Calculated properties

Formula & Symmetry & Functional & Remark & Result \\
\hline
Hg$_{2}$ZnO$_{3}$ & No. 36 & r2SCAN + spin-orbit coupling & The undoped crystal's own electrons and holes change the coefficient by 10 μV/K or more up to 10²⁰ per cm³ at 300 K, up to 10²⁰ at 600 K and up to 10²¹ at 900 K, and the second set's often at heavier doping and lower temperature too. Those values, of which some even have their sign reversed, hang on the gap, and on giving electrons and holes the same relaxation time. r2SCAN usually makes a gap too narrow. HSE06 gives these bands a gap of 0.08 eV & Seebeck coefficient along a at zero doping and T = 300 K -56 μV/K; Seebeck coefficient along a at zero doping and T = 600 K -48 μV/K; Seebeck coefficient along a at zero doping and T = 900 K -39 μV/K; thermoelectric power of the undoped crystal parallel to the b axis at 300 K -69 μV/K; thermoelectric power of the undoped crystal parallel to the b axis at 600 K -60 μV/K; thermoelectric power of the undoped crystal parallel to the b axis at 900 K -51 μV/K \\
NiHf2S4 & Cm & r2SCAN + spin-orbit coupling & The undoped crystal's own electrons and holes change the coefficient by 10 μV/K or more up to 10¹⁸ per cm³ at 300 K, up to 10¹⁹ at 600 K and up to 10²⁰ at 900 K, and the second set's often at heavier doping and lower temperature too. Those values, of which some even have their sign reversed, hang on the gap, and on giving electrons and holes the same relaxation time. r2SCAN usually makes a gap too narrow. HSE06 gives these bands a gap of 0.88 eV & thermoelectric power of the undoped crystal along its least conducting principal axis at 300 K -212 μV/K; thermoelectric power of the undoped crystal along its least conducting principal axis at 600 K -92 μV/K; thermoelectric power of the undoped crystal along its least conducting principal axis at 900 K -32 μV/K \\
SrBiCuSe$_{3}$ & No. 11 & r2SCAN + spin-orbit coupling & The undoped crystal's own electrons and holes change the coefficient by 10 μV/K or more up to 10¹⁸ per cm³ at 300 K, up to 10¹⁹ at 600 K and up to 10²⁰ at 900 K, and the second set's often at heavier doping and lower temperature too. Those values, of which some even have their sign reversed, hang on the gap, and on giving electrons and holes the same relaxation time. r2SCAN usually makes a gap too narrow. HSE06 gives these bands a gap of 0.93 eV & undoped Seebeck coefficient at 300 K -295 μV/K; undoped Seebeck coefficient at 600 K -148 μV/K; undoped Seebeck coefficient at 900 K -98 μV/K \\
YAgSi & No. 189 & r2SCAN + spin-orbit coupling & The undoped crystal's own electrons and holes change the coefficient by 10 μV/K or more up to 10²⁰ per cm³ at 300 K, up to 10²¹ at 600 K and up to 10²¹ at 900 K, and the second set's often at heavier doping and lower temperature too. Those values, of which some even have their sign reversed, hang on the overlap, and on giving electrons and holes the same relaxation time. r2SCAN can close a real gap. HSE06 gives these bands no gap & Seebeck coefficient along a at zero doping and T = 300 K -6 μV/K; Seebeck coefficient along a at zero doping and T = 600 K 5 μV/K; Seebeck coefficient along a at zero doping and T = 900 K 19 μV/K; intrinsic c-axis thermopower at 300 K -26 μV/K; intrinsic c-axis thermopower at 600 K -27 μV/K; intrinsic c-axis thermopower at 900 K -21 μV/K \\
Ag$_{3}$AsO$_{4}$ & No. 218 & HSE06 + spin-orbit coupling & - & undoped Seebeck coefficient at 900 K -536 μV/K \\
chalcopyrite BeSiAs$_{2}$ & No. 122 & HSE06 + spin-orbit coupling & - & undoped Seebeck coefficient at 900 K -59 μV/K \\
Ti$_{2}$GeO$_{6}$ & No. 136 & r2SCAN + spin-orbit coupling & - & undoped Seebeck coefficient at 900 K -134 μV/K \\
YRh$_{3}$Si$_{2}$ & No. 191 & HSE06 + spin-orbit coupling & - & Seebeck coefficient along a at zero doping and T = 300 K -10 μV/K; Seebeck coefficient along a at zero doping and T = 600 K -16 μV/K; Seebeck coefficient along a at zero doping and T = 900 K -21 μV/K; intrinsic c-axis thermopower at 300 K -1 μV/K; intrinsic c-axis thermopower at 600 K -2 μV/K; intrinsic c-axis thermopower at 900 K -2 μV/K \\